DFT results

## RhCu8 in I4/mmm
DFT-PBEsol results
minimum optical phonon frequency ω_min at the Γ point (imaginary modes negative): 140.2 cm⁻¹

## BNbRu in Pmma, orthorhombic, neutral Nb vacancy defect (v_Nb), site 4i at 0.04 0 0.78, Nb-rich
DFT-r2SCAN results
unrelaxed defect formation energy: 3.44 eV
change in total magnetic moment: 0.0 μ_B

## Gd4Zr3O12 in P1
DFT-r2SCAN results
volume per atom: 13.5 Å3/atom

## Te(10-10) [P3₁21] deposited on Bi₂Te₂Se(0001) [R-3m]
r²SCAN+rVV10 results
work of interfacial separation: 0.23 J/m^2
smallest cross-interface atomic separation: 3.49 Å

## ordered PtS₀.₂Se₁.₈ in P3m1, trigonal
GAM results
electronic density of states near the Fermi level (within about 0.4 eV): 0.247 states/eV per atom

## C12H10N10Zn in P-1
r²SCAN+rVV10 shifted to the HSE06 gap results
zero-frequency electronic refractive index: 1.82
optical dielectric constant: 3.32
589 nm refractive index: 1.87
birefringence Δn at long wavelengths: 0.395
birefringence Δn at 589 nm: 0.435
Abbe value: 23

## amorphous HfO₂ covered by largely disordered Ni₃Nb, with 7 interfacial O atoms per nm²
DFT-r2SCAN results
remark: a learned potential made the glass
metal work function after separation from the dielectric: 4.926 eV

## ZnAlPSe in R3m
DFT-PBEsol results
formation energy from the elements: -0.61 eV/atom

## C20H8F12N2O8Ru2 in P-1, 99Ru Mössbauer spectrum
r²SCAN+rVV10 results
isomer shift at Ru nuclei with respect to a metallic Ru absorber: -0.56 mm/s
quadrupole coupling eQV_zz at the Ru site: 0.55 mm/s
principal EFG component V_zz at the Ru site: 7.04 ×10²¹ V/m²
ruthenium electric field gradient (EFG) asymmetry parameter: 0.20

## Cl₆CsHTc in Cm, monoclinic
r²SCAN+rVV10 results
magnitude of the Tc quadrupole coupling constant: 30.8 MHz
highest nuclear quadrupole resonance frequency of technetium: 5.14 MHz
principal EFG component V_zz at the H site: 0.93 ×10²¹ V/m²
hydrogen electric field gradient (EFG) asymmetry parameter: 0.14
magnitude of the H quadrupole coupling constant: 0.065 MHz
highest nuclear quadrupole resonance frequency of hydrogen: 0.051 MHz

## AgO₄PtRh in Imma, orthorhombic
DFT-r2SCAN results
remark: without LO-TO splitting
highest phonon wavenumber at q = 0 (without LO–TO splitting): 625 cm⁻¹

## NaInSe₂(11-20) [R-3m]/MoSe₂(0001) [P6₃/mmc] interface, coincidence cell 2
r²SCAN+rVV10 with HSE06 band edges results
E_v(NaInSe₂) - E_v(MoSe₂): -0.389 eV
E_c(NaInSe₂) - E_c(MoSe₂): -0.00891 eV

## InS₃Sn(11-26) in R-3, rhombohedral
r²SCAN+rVV10 results
γ_surf: 0.30 J/m^2

## Ca₂CuIO₂ in R-3m, rhombohedral
DFT-r2SCAN results
density-of-states mass of conduction electrons: 2.6 mₑ
effective conduction band density of states (300 K): 1.1e+20 cm^-3
splitting between the lowest and second-lowest conduction bands: 1.50 eV
hole mass: 2.1 mₑ
density-of-states mass m_d* for holes: 2.8 mₑ
hole effective density of states (Nv) at 300 K: 1.1e+20 cm^-3

## AgMg₄Sn in C2/c, monoclinic
DFT-r2SCAN results
interband contribution to ε_2 at 0.5 eV: 99
interband contribution to ε_2 at 0.75 eV: 72
interband contribution to ε_2 at 1 eV: 58
interband contribution to ε_2 at 1.25 eV: 52
interband contribution to ε_2 at 1.5 eV: 46
interband contribution to ε_2 at 2 eV: 25

## Ge₂NiY₃Zn₃ in P-62m, hexagonal
r²SCAN with the coupling to phonons results
Sommerfeld constant from r2SCAN with any spin-orbit coupling correction included: 10.38 mJ/(mol K²)